r²SCAN predicts that rhombohedral Cu2NiSr (R-3m) has a cell volume V (hexagonal axes, Z = 3) of 228.4 Å³ and a volume per atom of 19.03 Å³.